Within r2SCAN+rVV10, trigonal W2MoSe2S4 in P3m1 is found to have a mean net atomic charge of W from Bader analysis of 1.30 e, a mean net atomic charge of Mo from Bader analysis of 1.33 e, a mean net atomic charge of Se from Bader analysis of -0.56 e and a mean net atomic charge of S from Bader analysis of -0.70 e.
Within DFT (r2SCAN), cubic CoZnSb in F-43m is found to have a mean net atomic charge of Co from Bader analysis of -0.38 e, a mean net atomic charge of Zn from Bader analysis of 0.35 e and a mean net atomic charge of Sb from Bader analysis of 0.03 e.
Sr12Zn6In in Im-3 was studied in DFT (r2SCAN), where its mean net atomic charge of Sr from Bader analysis equals 1.11 e, its mean net atomic charge of Zn from Bader analysis equals -1.59 e and its mean net atomic charge of In from Bader analysis equals -2.87 e.
Within DFT (r2SCAN), tetragonal Sc9MgIn2 in P4/mmm is found to have a mean net atomic charge of Sc from Bader analysis of 0.64 e and a mean net atomic charge of In from Bader analysis of -2.45 e.
Within r2SCAN+rVV10, orthorhombic TiSbSe3 in Pnma is found to have a mean net atomic charge of Ti from Bader analysis of 1.58 e, a mean net atomic charge of Sb from Bader analysis of 0.99 e and a mean net atomic charge of Se from Bader analysis of -0.86 e.
Within DFT (r2SCAN), perovskite CaRhO3 is found to have a mean net atomic charge of Ca from Bader analysis of 1.60 e, a mean net atomic charge of Rh from Bader analysis of 1.59 e and a mean net atomic charge of O from Bader analysis of -1.06 e.
Within DFT (r2SCAN), La6Ir3Cu in P21/m is found to have a mean net atomic charge of La from Bader analysis of 1.24 e, a mean net atomic charge of Ir from Bader analysis of -2.05 e and a mean net atomic charge of Cu from Bader analysis of -1.31 e.
Within DFT (r2SCAN), CaIn2Ga in P4/mmm is found to have a mean net atomic charge of Ca from Bader analysis of 1.29 e, a mean net atomic charge of In from Bader analysis of -0.36 e and a mean net atomic charge of Ga from Bader analysis of -0.57 e.
monoclinic La4RuGe in C2/c was studied in DFT (r2SCAN), where its mean net atomic charge of La from Bader analysis equals 0.88 e, its mean net atomic charge of Ru from Bader analysis equals -1.63 e and its mean net atomic charge of Ge from Bader analysis equals -1.88 e.
Within DFT (r2SCAN), hexagonal UCr6P4 in P-6m2 is found to have a mean net atomic charge of U from Bader analysis of 1.43 e, a mean net atomic charge of Cr from Bader analysis of 0.71 e and a mean net atomic charge of P from Bader analysis of -1.43 e.
Within r2SCAN+rVV10, orthorhombic NaLiSnBr4 in Imma is found to have a mean net atomic charge of Na from Bader analysis of 0.87 e, a mean net atomic charge of Li from Bader analysis of 0.90 e, a mean net atomic charge of Sn from Bader analysis of 1.19 e and a mean net atomic charge of Br from Bader analysis of -0.74 e.
rhombohedral manganese carbodiimide (MnCN2) in R-3m was studied in DFT (r2SCAN), where its mean net atomic charge of Mn from Bader analysis equals 1.50 e, its mean net atomic charge of C from Bader analysis equals 1.75 e and its mean net atomic charge of N from Bader analysis equals -1.62 e.
hexagonal La3CuAg2In3 in P-62m was studied in DFT (r2SCAN), where its mean net atomic charge of La from Bader analysis equals 1.39 e, its mean net atomic charge of Cu from Bader analysis equals -0.66 e, its mean net atomic charge of Ag from Bader analysis equals -1.09 e and its mean net atomic charge of In from Bader analysis equals -0.44 e.
monoclinic YZnF5 in C2/c was studied in DFT (r2SCAN), where its mean net atomic charge of Y from Bader analysis equals 2.42 e, its mean net atomic charge of Zn from Bader analysis equals 1.54 e and its mean net atomic charge of F from Bader analysis equals -0.79 e.
Within DFT (r2SCAN), orthorhombic Sc6NiCu5 in Cmmm is found to have a mean net atomic charge of Sc from Bader analysis of 1.49 e, a mean net atomic charge of Ni from Bader analysis of -1.68 e and a mean net atomic charge of Cu from Bader analysis of -1.45 e.
rhombohedral Na2BiInI6 in R3 was studied in r2SCAN+rVV10, where its mean net atomic charge of Na from Bader analysis equals 0.87 e, its mean net atomic charge of Bi from Bader analysis equals 1.20 e, its mean net atomic charge of In from Bader analysis equals 0.66 e and its mean net atomic charge of I from Bader analysis equals -0.60 e.
Within r2SCAN+U, Na3WF7 in Cm is found to have a mean net atomic charge of Na from Bader analysis of 0.91 e, a mean net atomic charge of W from Bader analysis of 2.73 e and a mean net atomic charge of F from Bader analysis of -0.78 e.
monoclinic Ca3F7 in C2/m was studied in DFT (r2SCAN), where its mean net atomic charge of Ca from Bader analysis equals 1.70 e and its mean net atomic charge of F from Bader analysis equals -0.73 e.
Within r2SCAN+U, V4O7F5 in P1 is found to have a mean net atomic charge of V from Bader analysis of 2.37 e, a mean net atomic charge of O from Bader analysis of -0.86 e and a mean net atomic charge of F from Bader analysis of -0.69 e.
Within DFT (r2SCAN), hexagonal AuNbS2 in P6_3/mmc is found to have a mean net atomic charge of Au from Bader analysis of 0.17 e, a mean net atomic charge of Nb from Bader analysis of 1.53 e and a mean net atomic charge of S from Bader analysis of -0.85 e.
monoclinic Mo2SbSe2 in P2_1/m was studied in DFT (r2SCAN), where its mean net atomic charge of Mo from Bader analysis equals 0.77 e, its mean net atomic charge of Sb from Bader analysis equals -0.37 e and its mean net atomic charge of Se from Bader analysis equals -0.59 e.
trigonal Cs2NaVH6 in P-3m1 was studied in DFT (r2SCAN), where its mean net atomic charge of Cs from Bader analysis equals 0.81 e, its mean net atomic charge of Na from Bader analysis equals 0.82 e, its mean net atomic charge of V from Bader analysis equals 1.44 e and its mean net atomic charge of H from Bader analysis equals -0.65 e.
triclinic V6F13 in P-1 was studied in r2SCAN+U, where its mean net atomic charge of V from Bader analysis equals 1.71 e and its mean net atomic charge of F from Bader analysis equals -0.79 e.
monoclinic Ag2CuP4O12 in C2/c was studied in r2SCAN+U, where its mean net atomic charge of Ag from Bader analysis equals 0.77 e, its mean net atomic charge of Cu from Bader analysis equals 1.37 e, its mean net atomic charge of P from Bader analysis equals 3.87 e and its mean net atomic charge of O from Bader analysis equals -1.53 e.
orthorhombic MnP4O12 in Pbcn was studied in r2SCAN+U, where its mean net atomic charge of Mn from Bader analysis equals 2.16 e, its mean net atomic charge of P from Bader analysis equals 3.87 e and its mean net atomic charge of O from Bader analysis equals -1.47 e.
orthorhombic Ba3Te2Se in Immm was studied in r2SCAN+rVV10, where its mean net atomic charge of Ba from Bader analysis equals 1.42 e, its mean net atomic charge of Te from Bader analysis equals -1.40 e and its mean net atomic charge of Se from Bader analysis equals -1.46 e.
tetragonal Ca5Au2Cd in I4/mcm was studied in DFT (r2SCAN), where its mean net atomic charge of Ca from Bader analysis equals 1.28 e, its mean net atomic charge of Au from Bader analysis equals -1.95 e and its mean net atomic charge of Cd from Bader analysis equals -2.50 e.
Within r2SCAN+rVV10, monoclinic C5H3ClN2O2 in P2_1/c is found to have a mean net atomic charge of C from Bader analysis of 0.33 e, a mean net atomic charge of H from Bader analysis of 0.13 e, a mean net atomic charge of O from Bader analysis of -0.48 e, a mean net atomic charge of N from Bader analysis of -0.45 e and a mean net atomic charge of Cl from Bader analysis of -0.17 e.
YAl2Ge in P4/mmm was studied in DFT (r2SCAN), where its mean net atomic charge of Y from Bader analysis equals 1.42 e, its mean net atomic charge of Al from Bader analysis equals -0.12 e and its mean net atomic charge of Ge from Bader analysis equals -1.19 e.
monoclinic KFeMo2O8 in C2/c was studied in r2SCAN+U, where its mean net atomic charge of K from Bader analysis equals 0.89 e, its mean net atomic charge of Fe from Bader analysis equals 2.06 e, its mean net atomic charge of Mo from Bader analysis equals 2.78 e and its mean net atomic charge of O from Bader analysis equals -1.06 e.
ZrFeCoGe2 in I-4m2 was studied in DFT (r2SCAN), where its mean net atomic charge of Zr from Bader analysis equals 1.57 e, its mean net atomic charge of Fe from Bader analysis equals 0.25 e, its mean net atomic charge of Co from Bader analysis equals -0.12 e and its mean net atomic charge of Ge from Bader analysis equals -0.85 e.
orthorhombic Ca2MnGaSe5 in Cmc2_1 was studied in DFT (r2SCAN), where its mean net atomic charge of Ca from Bader analysis equals 1.52 e, its mean net atomic charge of Mn from Bader analysis equals 1.19 e, its mean net atomic charge of Ga from Bader analysis equals 1.09 e and its mean net atomic charge of Se from Bader analysis equals -1.06 e.